Simulation summary

[DFT (r2SCAN)] CoNb3S6 in P6322, (10-11) surface, ending in S over Nb, S, S, Nb, S and Co: E_vac − E_F = 4.5 eV